Computed values

| compound | symmetry | functional | remark | result |
|---|---|---|---|---|
| Ta3WB4 | Pm, monoclinic | MACE-MPA-0 (machine-learned potential) | - | unit cell volume 89.02 Å³; number of atoms in the cell 8 |
| Al2GaN3 | Immm, orthorhombic | DFT (PBEsol) | - | unit cell volume 104.0 Å³; number of formula units Z 2 |
| CaOs3PtSb12 | R-3, rhombohedral | r2SCAN meta-GGA | - | unit cell volume (hexagonal axes, 51 atoms) 1238 Å³ |
| Sb4PO4Cl | C2/m, monoclinic | DFT (PBE) | - | unit cell volume (Z = 2) 358.2 Å³; volume per atom 17.91 Å³ |
| TaP | Pnma | SCAN+rVV10 | - | unit cell volume 126.9 Å³; number of atoms in the cell 8; volume per atom 15.86 Å³ |
| CaZnSn | P63mc, hexagonal | PET-MAD-S 1.6 (machine-learned potential) | - | unit cell volume (6 atoms) 142.1 Å³ |
| Ga2Al2NAs3 | P-4m2, tetragonal | SevenNet-l3i5 (machine-learned potential) | - | unit cell volume (8 atoms) 160.7 Å³ |
| calcium orthotellurate | P21/c, monoclinic | r2SCAN+rVV10 | - | unit cell volume (20 atoms) 256.2 Å³ |
| C15 YIr2 | Fd-3m, cubic | r2SCAN meta-GGA | - | unit cell volume 428.4 Å³; number of atoms in the cell 24 |
| Cu2Ga2SeS3 | C2, monoclinic | r2SCAN meta-GGA | - | unit cell volume (16 atoms) 309.3 Å³; volume per atom 19.33 Å³ |
| Na3Pd2AuSe4 | Cm, monoclinic | r2SCAN meta-GGA | - | unit cell volume 501.8 Å³; number of formula units Z 2 |
| KCuBeSiSe4 | Ama2, orthorhombic | r2SCAN+rVV10 | - | unit cell volume 757.4 Å³; number of atoms in the cell 32; volume per atom 23.67 Å³ |
| Cr11MnAsP6 | Pm | DFT (PBE) | - | unit cell volume (19 atoms) 229.9 Å³ |
| CrNi2 | C2/m, monoclinic | r2SCAN meta-GGA | - | unit cell volume (Z = 4) 134.6 Å³ |
| Cd4STe3 | P-43m | HSE06 hybrid DFT | - | unit cell volume 261.3 Å³; number of atoms in the cell 8 |
| TaSi5Ge6 | C2, monoclinic | GFN1-xTB (tight binding) | - | unit cell volume (24 atoms) 551.8 Å³; volume per atom 22.99 Å³ |
| Al2(BO3)F3 | R32, rhombohedral | r2SCAN meta-GGA | - | unit cell volume (hexagonal axes) 255.7 Å³; number of formula units Z 3; volume per atom 9.470 Å³ |
| GdGa3O6 | R3, rhombohedral | HSE06 hybrid DFT | - | unit cell volume (hexagonal axes, 30 atoms) 321.7 Å³ |
| CaB2O4 | Cccm | N12 | - | unit cell volume (Z = 4) 263.8 Å³ |
| PbSnS2 | R3m | DFT (PBEsol) | - | unit cell volume (hexagonal axes) 302.3 Å³; number of atoms in the cell 12 |
| K6CSe | C2/m, monoclinic | DFT (PBEsol) | doubtful | unit cell volume 690.1 Å³; number of atoms in the cell 16; volume per atom 43.13 Å³ |
| LaMgGa | P-62m, hexagonal | r2SCAN meta-GGA | - | unit cell volume (9 atoms) 230.5 Å³; volume per atom 25.61 Å³ |
| Hg27OS26 | F-43m, cubic | HSEsol | - | unit cell volume (216 atoms) 5333 Å³; volume per atom 24.69 Å³ |
| TiTaCu2Si4 | P4mm | r2SCAN meta-GGA | - | unit cell volume 109.8 Å³; number of formula units Z 1 |
| Rb2YIO6 | Fm-3m | DFT (PBE) | - | unit cell volume 595.2 Å³; number of formula units Z 4 |
| SbS2 | C2/m, monoclinic | r2SCAN+rVV10 | - | unit cell volume 289.4 Å³; number of atoms in the cell 12 |
| K2PdSSe | Cm | DFT (PBEsol) | - | unit cell volume (Z = 8) 995.7 Å³ |
| CuHg(SeO3)2 | P21/c | HSEsol | - | unit cell volume 577.6 Å³; number of formula units Z 4; volume per atom 14.44 Å³ |
| LiNbO3 | C2/m | r2SCAN meta-GGA | - | unit cell volume (Z = 4) 241.4 Å³ |
| BiSb3Se6 | Cm, monoclinic | MACE-MPA-0+D3(BJ) (machine-learned potential) | - | unit cell volume (Z = 2) 534.8 Å³ |
| Tc5Pt3B | Cm | r2SCAN meta-GGA | - | unit cell volume (Z = 2) 247.9 Å³ |
| Nb5Si2 | P4/mbm, tetragonal | r2SCAN meta-GGA | - | unit cell volume (Z = 10) 1170 Å³; volume per atom 16.71 Å³ |